DFT results

Q: What does rev-vdW-DF2 give for alpha-PbO (P4/nmm, No. 129)?
A: The unit cell volume is 81.95 Å³ and the number of atoms in the cell is 4.

Q: What does r²SCAN give for TiNb₂C₃ (P3̄m1, No. 164)?
A: The unit cell volume is 65.40 Å³ and the number of atoms in the cell is 6.

Q: What does HSE06+D3 give for α-LiGaO₂?
A: The unit cell volume (hexagonal axes, 12 atoms) is 101.5 Å³ and the volume per atom is 8.460 Å³.

Task: estimate the PET-OMAD-S (machine-learned potential) result for ordered Pb₂MgSe₂.₅Te₀.₅ (P3̄m1, No. 164).
Answer: unit cell volume (12 atoms) 318.9 Å³

Task: estimate the PET-OMAD-S (machine-learned potential) result for Be2Zn3S3Se2 (R3m).
Answer: unit cell volume (hexagonal axes, 30 atoms) 550.7 Å³

Q: What does r2SCAN+U give for LiFe₂P₃O₁₀ (P2₁/m, No. 11)?
A: The unit cell volume is 355.2 Å³ and the number of formula units Z is 2.

Q: What does TPSS give for Ba3CaH4N4 (I4mm)?
A: The unit cell volume is 387.7 Å³ and the number of atoms in the cell is 24.

Task: estimate the SevenNet-l3i5 (machine-learned potential) result for D019 YAl₃.
Answer: unit cell volume 158.1 Å³ and number of atoms in the cell 8

Task: estimate the r²SCAN result for BaCr₂SnS₅ (P1̄, No. 2).
Answer: unit cell volume 424.8 Å³, number of atoms in the cell 18 and volume per atom 23.60 Å³

Task: estimate the r²SCAN result for ZrMn₄Si₂ (P4₂/mnm, No. 136).
Answer: unit cell volume (Z = 2) 198.5 Å³

Q: What does r²SCAN give for Sr2MnIr3Ge4 (P-4m2)?
A: The unit cell volume is 191.0 Å³, the number of formula units Z is 1 and the volume per atom is 19.10 Å³.

Task: estimate the GGA-PBE result for Ba₂SeCl₂ (P3̄m1, No. 164).
Answer: unit cell volume (Z = 1) 173.9 Å³